First-principles data

r2SCAN+rVV10 predicts that rhombohedral P2S6Zn2 (R-3) has an elastic constant C11 of 127 GPa, an elastic constant C12 of 43.9 GPa, an elastic constant C13 of 7.2 GPa, an elastic constant C33 of 33.8 GPa, an elastic constant C44 of 7.5 GPa and an elastic constant C14 of 0.0 GPa.
DFT (r2SCAN) gives tetragonal BaAu2F8 (barium gold fluoride) (I-4) an elastic constant C11 of 37.9 GPa, an elastic constant C12 of 21.4 GPa, an elastic constant C13 of 18.6 GPa, an elastic constant C33 of 25.2 GPa, an elastic constant C44 of 9.1 GPa and an elastic constant C66 of 11.5 GPa.
DFT (r2SCAN) gives Ca3Zn2Ga (P-3m1) an elastic constant C11 of 82.0 GPa, an elastic constant C12 of 22.2 GPa, an elastic constant C13 of 13.6 GPa, an elastic constant C33 of 88.5 GPa, an elastic constant C44 of 23.8 GPa and an elastic constant C14 of -11.6 GPa.
r2SCAN+rVV10 and r2SCAN predicts that orthorhombic BaSrMgP2 (barium strontium magnesium phosphide) (Cmc21) has an elastic constant C44 of 23.6 GPa, an elastic constant C55 of 34.7 GPa and an elastic constant C66 of 27.9 GPa.
DFT (r2SCAN) gives orthorhombic Ba2Pd5Au5 intermetallic (Pmmm) an elastic constant C11 of 218 GPa, an elastic constant C12 of 78.6 GPa, an elastic constant C13 of 73.8 GPa, an elastic constant C22 of 146 GPa, an elastic constant C23 of 70.1 GPa and an elastic constant C33 of 152 GPa.
DFT (r2SCAN) predicts that trigonal Y6MgSn2S14 (yttrium magnesium tin sulfide) (P3) has an elastic constant C15 of -0.7 GPa.
DFT (r2SCAN) gives trigonal LaScCu2Si2 (lanthanum scandium copper silicide) (P-3m1) an elastic constant C11 of 213 GPa, an elastic constant C12 of 54.5 GPa, an elastic constant C13 of 63.9 GPa, an elastic constant C33 of 131 GPa, an elastic constant C44 of 65.5 GPa and an elastic constant C14 of 14.3 GPa.
r2SCAN+U predicts that monoclinic F2Li5O8P2V (P21/c) has an elastic constant C44 of 42.6 GPa, an elastic constant C55 of 59.6 GPa, an elastic constant C66 of 52.0 GPa, an elastic constant C15 of -3.2 GPa, an elastic constant C25 of 2.2 GPa and an elastic constant C35 of 3.7 GPa.
DFT (r2SCAN) gives Nb4VRh5 (P4/mmm) an elastic constant C11 of 394 GPa, an elastic constant C12 of 127 GPa, an elastic constant C13 of 178 GPa, an elastic constant C33 of 383 GPa, an elastic constant C44 of 110 GPa and an elastic constant C66 of 36.8 GPa.
r2SCAN+rVV10 gives monoclinic Ba2Se2SnTe2 (P21/m) an elastic constant C11 of 47.5 GPa, an elastic constant C12 of 17.2 GPa, an elastic constant C13 of 20.3 GPa, an elastic constant C22 of 53.7 GPa, an elastic constant C23 of 14.5 GPa and an elastic constant C33 of 53.8 GPa.
r2SCAN+rVV10 gives orthorhombic LaPSe (Pnma) an elastic constant C11 of 141 GPa, an elastic constant C12 of 20.3 GPa, an elastic constant C13 of 44.9 GPa, an elastic constant C22 of 164 GPa, an elastic constant C23 of 37.2 GPa and an elastic constant C33 of 111 GPa.
DFT (r2SCAN) gives monoclinic Zr2ZnSi (zirconium zinc silicide) (P21/m) an elastic constant C11 of 269 GPa, an elastic constant C12 of 64.0 GPa, an elastic constant C13 of 76.7 GPa, an elastic constant C22 of 231 GPa, an elastic constant C23 of 101 GPa and an elastic constant C33 of 198 GPa.
r2SCAN+rVV10 gives monoclinic Ba3In2As4 (barium indium arsenide) (C2/c) an elastic constant C11 of 77.5 GPa, an elastic constant C12 of 19.3 GPa, an elastic constant C13 of 31.0 GPa, an elastic constant C22 of 97.8 GPa, an elastic constant C23 of 21.9 GPa and an elastic constant C33 of 59.4 GPa.
DFT (r2SCAN) gives Sc6P2S3 (C2/m) an elastic constant C44 of 71.8 GPa, an elastic constant C55 of 73.4 GPa, an elastic constant C66 of 57.3 GPa, an elastic constant C15 of -18.7 GPa, an elastic constant C25 of 18.1 GPa and an elastic constant C35 of 0.1 GPa.
DFT (r2SCAN) predicts that Ca2Pd3CuSi4 (P-4m2) has an elastic constant C11 of 168 GPa, an elastic constant C12 of 52.9 GPa, an elastic constant C13 of 101 GPa, an elastic constant C33 of 158 GPa, an elastic constant C44 of 44.3 GPa and an elastic constant C66 of 28.7 GPa.
DFT (r2SCAN) gives V3W3Mo2 (Immm) an elastic constant C11 of 432 GPa, an elastic constant C12 of 181 GPa, an elastic constant C13 of 173 GPa, an elastic constant C22 of 372 GPa, an elastic constant C23 of 232 GPa and an elastic constant C33 of 394 GPa.
DFT (r2SCAN) predicts that monoclinic CaCoGa3 intermetallic (C2/m) has an elastic constant C44 of 38.6 GPa, an elastic constant C55 of 46.8 GPa, an elastic constant C66 of 48.1 GPa, an elastic constant C15 of -13.5 GPa, an elastic constant C25 of -4.0 GPa and an elastic constant C35 of 7.0 GPa.
r2SCAN+rVV10 gives trigonal CuTaNbS4 (copper tantalum niobium sulfide) (P3m1) an elastic constant C11 of 204 GPa, an elastic constant C12 of 60.3 GPa, an elastic constant C13 of 19.1 GPa and an elastic constant C33 of 95.5 GPa.
DFT (r2SCAN) predicts that tetragonal CaYIn6 intermetallic (P4/mmm) has an elastic constant C11 of 80.6 GPa, an elastic constant C12 of 36.8 GPa, an elastic constant C13 of 35.1 GPa, an elastic constant C33 of 81.3 GPa, an elastic constant C44 of 29.2 GPa and an elastic constant C66 of 30.0 GPa.
r2SCAN+U predicts that monoclinic CaFeLaO6V (Pc) has an elastic constant C46 of -0.1 GPa.
r2SCAN+rVV10 predicts that monoclinic Cu3F4H8N2O12P4 (P21/c) has an elastic constant C11 of 52.4 GPa, an elastic constant C12 of 28.2 GPa, an elastic constant C13 of 30.0 GPa, an elastic constant C22 of 96.9 GPa, an elastic constant C23 of 38.5 GPa and an elastic constant C33 of 75.4 GPa.
DFT (r2SCAN) gives tetragonal AgCuIn2Pd2Zr2 (P-4m2) an elastic constant C11 of 211 GPa, an elastic constant C12 of 71.1 GPa, an elastic constant C13 of 128 GPa, an elastic constant C33 of 154 GPa, an elastic constant C44 of 71.6 GPa and an elastic constant C66 of 16.0 GPa.
r2SCAN+rVV10 gives triclinic C3H8N10O4 (P-1) an elastic constant C45 of -1.5 GPa, an elastic constant C46 of 1.2 GPa and an elastic constant C56 of -4.0 GPa.
DFT (r2SCAN) predicts that tetragonal ZrVCu2Ge4 (zirconium vanadium copper germanide) (P4mm) has an elastic constant C11 of 232 GPa, an elastic constant C12 of 89.3 GPa, an elastic constant C13 of 89.4 GPa, an elastic constant C33 of 199 GPa, an elastic constant C44 of 92.4 GPa and an elastic constant C66 of 107 GPa.